{"formula": "orthorhombic NiTa4Te4", "sg": "Pbam", "xc": "r2SCAN+rVV10", "calculated density [g/cm³]": 9.28}
{"formula": "orthorhombic ScHf5Pd16Si7", "sg": "Pmm2", "xc": "r²SCAN", "calculated density [g/cm³]": 10.59, "energy relative to competing phases [meV atom⁻¹]": 56, "E_coh [eV atom⁻¹]": 5.45, "DOS at E_F [per eV per atom]": 0.40}
{"formula": "monoclinic Ba4PtCu", "sg": "P2/m", "xc": "r2SCAN+rVV10", "calculated density [g/cm³]": 4.99}
{"formula": "Mg2Al2Se5", "sg": "P-3m1", "xc": "rev-vdW-DF2", "calculated density [g/cm³]": 3.91, "energy relative to competing phases [meV atom⁻¹]": 20}
{"formula": "tetragonal Mg2CdZn2S5", "sg": "I-4m2", "xc": "r²SCAN", "calculated density [g/cm³]": 3.43, "energy relative to competing phases [meV atom⁻¹]": 26, "E_coh [eV atom⁻¹]": 3.42}
{"formula": "rhombohedral FeAlGe2", "sg": "R-3m", "xc": "r²SCAN", "calculated density [g/cm³]": 5.28, "energy relative to competing phases [meV atom⁻¹]": 99, "E_coh [eV atom⁻¹]": 4.03, "DOS at E_F [per eV per atom]": 0.24}
{"formula": "VMoCo8", "sg": "P4/m", "xc": "r²SCAN", "remark": "doubtful", "calculated density [g/cm³]": 8.944, "average nearest-neighbor distance [Å]": 2.486, "unit-cell edge length a [Å]": 5.677, "unit-cell parameter c [Å]": 3.563, "average Co-site bond length (12 nearest neighbors) [Å]": 2.530}
{"formula": "orthorhombic SrCoGe2", "sg": "Cmcm", "xc": "r²SCAN", "calculated density [g/cm³]": 6.15}
{"formula": "CsAl(CN2)2", "sg": "I-42d", "xc": "r²SCAN", "calculated density [g/cm³]": 2.28, "energy relative to competing phases [meV atom⁻¹]": -19, "E_coh [eV atom⁻¹]": 5.45}
{"formula": "tetragonal HfZrN2", "sg": "I41/amd", "xc": "r²SCAN", "calculated density [g/cm³]": 10.45, "energy relative to competing phases [meV atom⁻¹]": 57, "E_coh [eV atom⁻¹]": 7.32, "DOS at E_F [per eV per atom]": 0.31}
{"formula": "monoclinic MnHf2TaN5", "sg": "Cm", "xc": "r²SCAN", "calculated density [g/cm³]": 9.70, "E_coh [eV atom⁻¹]": 6.73}
{"formula": "monoclinic NiSnSi2O7", "sg": "C2", "xc": "r2SCAN+U", "calculated density [g/cm³]": 4.66, "energy relative to competing phases [meV atom⁻¹]": 42}
{"formula": "orthorhombic zinc oxysulfate (Zn3O(SO4)2)", "sg": "Cmcm", "xc": "r²SCAN", "calculated density [g/cm³]": 3.88}
{"formula": "rhombohedral MgHf2H6", "sg": "R-3m", "xc": "r²SCAN", "calculated density [g/cm³]": 8.34, "E_coh [eV atom⁻¹]": 3.66, "DOS at E_F [per eV per atom]": 0.107}
{"formula": "monoclinic GaAl2Te3", "sg": "C2/m", "xc": "r2SCAN+rVV10", "calculated density [g/cm³]": 4.49, "energy relative to competing phases [meV atom⁻¹]": 0, "E_coh [eV atom⁻¹]": 3.43}
{"formula": "trigonal CoGeTe4", "sg": "P-3m1", "xc": "r2SCAN+D4", "calculated density [g/cm³]": 7.03, "energy relative to competing phases [meV atom⁻¹]": 92, "DOS at E_F [per eV per atom]": 0.60}
{"formula": "cubic Bi3ScO6", "sg": "Ia-3", "xc": "r²SCAN", "calculated density [g/cm³]": 8.09, "energy relative to competing phases [meV atom⁻¹]": 123, "E_coh [eV atom⁻¹]": 4.60}
{"formula": "orthorhombic InAsS", "sg": "Pnma", "xc": "LDA", "calculated density [g/cm³]": 5.39, "energy relative to competing phases [meV atom⁻¹]": 56}
{"formula": "rhombohedral SnBi", "sg": "R3m", "xc": "HSE06", "calculated density [g/cm³]": 7.21, "energy relative to competing phases [meV atom⁻¹]": 50}
{"formula": "orthorhombic LaLuSi2", "sg": "Amm2", "xc": "r²SCAN", "calculated density [g/cm³]": 6.659, "average nearest-neighbor distance [Å]": 2.750, "unit-cell edge length a [Å]": 3.878, "b-axis lattice constant [Å]": 4.382, "unit-cell parameter c [Å]": 10.86, "average La-site bond length (7 nearest neighbors) [Å]": 3.100}
{"formula": "monoclinic GdAg14Cd6GaSn6Te14Se14", "sg": "C2", "xc": "r2SCAN+rVV10", "calculated density [g/cm³]": 5.99, "energy relative to competing phases [meV atom⁻¹]": 74, "E_coh [eV atom⁻¹]": 3.08}
{"formula": "cubic YCu6O8", "sg": "Fm-3m", "xc": "r²SCAN", "calculated density [g/cm³]": 5.06, "energy relative to competing phases [meV atom⁻¹]": 57, "E_coh [eV atom⁻¹]": 4.59, "DOS at E_F [per eV per atom]": 0.09}
{"formula": "amorphous iron-cobalt-zirconium-niobium (46 at.% Fe, 30 at.% Co, 14 at.% Zr and 10 at.% Nb)", "xc": "r²SCAN", "remark": "a learned potential made the glass", "mass density (ρ) [g/cm³]": 7.935, "average coordination number Z": 12.545, "average bond length [Å]": 2.698, "E_form [eV atom⁻¹]": 0.037}
{"formula": "monoclinic Fe3Rh4Ir2", "sg": "C2/m", "xc": "r²SCAN", "calculated density [g/cm³]": 13.2}
{"formula": "Bi5Ta3O15", "sg": "Pnc2", "xc": "r2SCAN+rVV10", "calculated density [g/cm³]": 9.41, "energy relative to competing phases [meV atom⁻¹]": 27, "E_coh [eV atom⁻¹]": 5.71}
{"formula": "trigonal ZrNbMn3Si", "sg": "P-3m1", "xc": "r²SCAN", "calculated density [g/cm³]": 7.08, "energy relative to competing phases [meV atom⁻¹]": 61, "E_coh [eV atom⁻¹]": 4.76, "DOS at E_F [per eV per atom]": 0.61}
{"formula": "trigonal Mg2Hf3TiCo2Ni4Sb6", "sg": "P3m1", "xc": "r²SCAN", "calculated density [g/cm³]": 8.71, "energy relative to competing phases [meV atom⁻¹]": 17, "E_coh [eV atom⁻¹]": 4.56}
{"formula": "cubic Li3LaN2", "sg": "Ia-3", "xc": "r²SCAN", "calculated density [g/cm³]": 3.93, "energy relative to competing phases [meV atom⁻¹]": 1, "E_coh [eV atom⁻¹]": 3.85}
{"formula": "monoclinic V7CrGa4N4", "sg": "Pm", "xc": "r²SCAN", "calculated density [g/cm³]": 6.60, "energy relative to competing phases [meV atom⁻¹]": 26, "E_coh [eV atom⁻¹]": 4.98, "DOS at E_F [per eV per atom]": 0.48}
{"formula": "tetragonal Ta3Al3Bi4", "sg": "P4/mmm", "xc": "r2SCAN+rVV10", "calculated density [g/cm³]": 10.45, "energy relative to competing phases [meV atom⁻¹]": 276, "E_coh [eV atom⁻¹]": 4.56, "DOS at E_F [per eV per atom]": 0.50}
{"formula": "tetragonal NaIn2AsSe2", "sg": "I-4m2", "xc": "r2SCAN+rVV10", "calculated density [g/cm³]": 4.55, "energy relative to competing phases [meV atom⁻¹]": 49, "E_coh [eV atom⁻¹]": 3.23}
{"formula": "Zr6CoBi2", "sg": "P-62m", "xc": "r²SCAN", "calculated density [g/cm³]": 8.57, "energy relative to competing phases [meV atom⁻¹]": -42, "E_coh [eV atom⁻¹]": 5.22, "DOS at E_F [per eV per atom]": 0.66}